With PBEsol, we obtain for InGa2AlO6 (Cm) a volume of the conventional unit cell of 227.8 Å³, a number of formula units Z of 2 and a volume per atom of 11.39 Å³.

With r²SCAN, we obtain for zirconium monosulfide (P63/mmc) a unit-cell volume (4 atoms) of 70.88 Å³.

With r²SCAN, we obtain for the V-Ni compound VNi2 (Cmcm) a volume of the unit cell of 133.1 Å³ and a number of formula units Z of 4.

With r²SCAN, we obtain for the Sc-Pd-Sn compound Sc2Pd4Sn3 (P-3m1) a volume of the conventional unit cell of 165.9 Å³, a number of atoms in the cell of 9 and a volume per atom of 18.43 Å³.